DFT results

DFT-r2SCAN predicts that hexagonal Mg1 Zr5 (space group P$\bar{6}$2m) has an energy above hull of 62 meV/atom, a cohesive energy of 4.97 eV/atom, a states at Fermi level of 0.79 per eV per atom, an unenhanced Sommerfeld coefficient of 11.22 mJ/(mol K²) and a density of 5.76 g/cm³.

DFT-r2SCAN gives monoclinic Ca3 Ga2 Sn4 (space group C2/m) an energy above hull of 97 meV/atom, a cohesive energy of 3.26 eV/atom, a states at Fermi level of 0.36 per eV per atom, an unenhanced Sommerfeld coefficient of 7.74 mJ/(mol K²), a density of 4.93 g/cm³ and a formation energy with spin-orbit coupling of -0.486 eV/atom.

PBEsol+DMFT gives CaCo2Si2N (space group I4/mmm) an electronic heat capacity coefficient γ of 12.780 mJ/(mol K²).

DFT-r2SCAN predicts that Sc5IrPt2In2 (space group P4/mbm) has an energy above hull of 87 meV/atom, a cohesive energy of 5.26 eV/atom, a states at Fermi level of 0.63 per eV per atom, an unenhanced Sommerfeld coefficient of 14.8 mJ/(mol K²), a density of 8.40 g/cm³ and a formation energy with spin-orbit coupling of -0.908 eV/atom.

r2SCAN+rVV10 predicts that amorphous SiH (atomic ratio Si:H = 78:22, 2.140 g/cc) (remark: a learned potential made the glass) has a vibrational entropy at 300 K of 2.10 k_B per atom and a zero-point energy of 92.0 meV/atom.

DFT-r2SCAN predicts that rhombohedral Au2 Sr3 (space group R$\bar{3}$) has a vibrational entropy (50 K) of 63.0 J/(mol K), a vibrational entropy (100 K) of 132.0 J/(mol K), a vibrational entropy (200 K) of 213.5 J/(mol K), a vibrational entropy (298 K) of 262.5 J/(mol K), a vibrational entropy (600 K) of 349.0 J/(mol K) and a vibrational entropy (1000 K) of 412.5 J/(mol K).

PBEsol+DMFT predicts that orthorhombic Cr1 Rh1 (space group Amm2) has an electronic heat capacity coefficient γ of 5.312 mJ/(mol K²).

r2SCAN+rVV10 gives monoclinic Ge1 P1 Sb1 (space group Pm) a vibrational entropy (50 K) of 15.6 J/(mol K), a vibrational entropy (100 K) of 38.4 J/(mol K), a vibrational entropy (200 K) of 75.6 J/(mol K), a vibrational entropy (298 K) of 102.0 J/(mol K), a vibrational entropy (600 K) of 151.8 J/(mol K) and a vibrational entropy (1000 K) of 189.6 J/(mol K).

DFT-r2SCAN predicts that monoclinic Ga1 Ge6 La2 (space group C2/m) has an energy above hull of 32 meV/atom, a cohesive energy of 4.28 eV/atom, a states at Fermi level of 0.27 per eV per atom, an unenhanced Sommerfeld coefficient of 5.76 mJ/(mol K²) and a density of 6.52 g/cm³.

When AlAs (F-43m) is measured, the linear thermal expansion coefficient is 5.2 10⁻⁶/K (300 K), the Grüneisen parameter is 0.66 (high-temperature value, thermal expansion) and the heat capacity is 46 J/(mol K) (single crystal). When AlAs (sphalerite, F-43m) is measured, the linear thermal expansion coefficient is 5.2 10⁻⁶/K (300 to 1100 K, mean, from lattice parameter data). DFT-PBEsol gives wurtzite aluminum arsenide (AlAs) (space group P6$_{3}$mc) a lowest optical phonon at the zone centre (negative if imaginary) of 67.04 cm⁻¹, a mean linear thermal expansion coefficient at 300 K of 3.539 10⁻⁶/K, a thermal expansion coefficient across the c axis at 300 K of 3.594 10⁻⁶/K, a thermal expansion coefficient along the c axis at 300 K of 3.429 10⁻⁶/K, a mean Grüneisen parameter at 300 K of 0.479 and a heat capacity at constant pressure at 300 K of 44.24 J/(mol K).

DFT-r2SCAN gives rhombohedral Al1 La2 Mg3 (space group R$\bar{3}$m) an energy above hull of 14 meV/atom, a cohesive energy of 3.01 eV/atom, a states at Fermi level of 0.66 per eV per atom, an unenhanced Sommerfeld coefficient of 9.30 mJ/(mol K²) and a density of 3.95 g/cm³.

DFT-r2SCAN predicts that tetragonal Bi2 Hf4 V1 (space group I4/mcm) has an energy above hull of 0.0 meV/atom, a cohesive energy of 5.22 eV/atom, a states at Fermi level of 0.73 per eV per atom, an unenhanced Sommerfeld coefficient of 12.11 mJ/(mol K²), a density of 11.8 g/cm³ and a formation energy with spin-orbit coupling of -0.251 eV/atom.

DFT-r2SCAN gives rhombohedral In3 S6 Sc1 (space group R3) an isochoric heat capacity (50 K) of 62 J/(mol K), an isochoric heat capacity (100 K) of 139 J/(mol K), an isochoric heat capacity (200 K) of 208 J/(mol K), an isochoric heat capacity (298 K) of 229 J/(mol K), an isochoric heat capacity (600 K) of 244 J/(mol K) and an isochoric heat capacity (1000 K) of 247 J/(mol K).

DFT-r2SCAN gives cubic Co3 Sb4 U3 (space group I$\bar{4}$3d) an energy above hull of 0.0 meV/atom, a cohesive energy of 4.55 eV/atom, a states at Fermi level of 0.37 per eV per atom, an unenhanced Sommerfeld coefficient of 8.7 mJ/(mol K²), a density of 11.09 g/cm³ and a formation energy with spin-orbit coupling of -0.499 eV/atom.

DFT-r2SCAN predicts that tetragonal Pd9 Sc2 Ta1 (space group P4/mmm) has an energy above hull of 0.0 meV/atom, a cohesive energy of 5.18 eV/atom, a states at Fermi level of 0.15 per eV per atom, an unenhanced Sommerfeld coefficient of 4.2 mJ/(mol K²), a density of 10.97 g/cm³ and a formation energy with spin-orbit coupling of -0.767 eV/atom.

DFT-r2SCAN predicts that Y3Cu4Al7 (space group C2/m) has an energy above hull of 73 meV/atom, a cohesive energy of 4.23 eV/atom, a states at Fermi level of 0.36 per eV per atom, an unenhanced Sommerfeld coefficient of 12.0 mJ/(mol K²) and a density of 4.79 g/cm³.

DFT-r2SCAN predicts that orthorhombic In5 Mg2 Pd1 (space group Cmcm) has an energy above hull of 32 meV/atom, a cohesive energy of 2.67 eV/atom, a states at Fermi level of 0.33 per eV per atom, an unenhanced Sommerfeld coefficient of 6.24 mJ/(mol K²) and a density of 6.76 g/cm³.

r2SCAN+U predicts that BaU4O10 (space group I4/mmm) has an energy above hull of 91 meV/atom, a states at Fermi level of 0.20 per eV per atom, an unenhanced Sommerfeld coefficient of 7.2 mJ/(mol K²), a density of 9.85 g/cm³ and a states at Fermi level with spin-orbit coupling of 0.23 per eV per atom.

PET-MAD, harmonic, on a structure that the potential relaxed and DFT didn't gives Hf2GeN4 (space group I-42d) a ratio of the lowest phonon gap's upper edge to its lower (1 if there is no gap) by a learned potential of 1.06, a zero-point energy by a learned potential of 74.3 meV per atom and a vibrational entropy at 298 K by a learned potential of 131.6 J/(mol K).

DFT-r2SCAN predicts that tetragonal La4 Pd1 (space group I4/m) has an energy above hull of 51 meV/atom, a cohesive energy of 4.27 eV/atom, a states at Fermi level of 1.01 per eV per atom, an unenhanced Sommerfeld coefficient of 11.90 mJ/(mol K²) and a density of 6.65 g/cm³.

PBEsol+DMFT gives the (10-10) surface of FeCo5 (space group P-62m) (3.7 Å film) an electronic heat capacity coefficient γ of 262.26 mJ/(mol K²).

DFT-r2SCAN predicts that tetragonal Cr1 Ru5 Si4 (space group P4/mmm) has an energy above hull of 58 meV/atom, a cohesive energy of 5.91 eV/atom, a states at Fermi level of 0.29 per eV per atom, an unenhanced Sommerfeld coefficient of 6.9 mJ/(mol K²) and a density of 8.84 g/cm³.

DFT-r2SCAN gives monoclinic S2 Sc6 Se3 Te1 (space group C2/m) an energy above hull of 88 meV/atom, a cohesive energy of 5.12 eV/atom, a states at Fermi level of 0.58 per eV per atom, an unenhanced Sommerfeld coefficient of 16.3 mJ/(mol K²), a density of 4.75 g/cm³ and a formation energy with spin-orbit coupling of -1.791 eV/atom.

PBEsol+DMFT predicts that orthorhombic Co3 Pt1 Zn5 (space group Imm2) has an electronic heat capacity coefficient γ of 62.199 mJ/(mol K²).